DFT results

When Co2Ni2Cu (space group R-3m) is calculated with GGA-PBEsol, the unit cell volume (hexagonal axes) is 158.6 Å³ and the number of formula units Z is 3.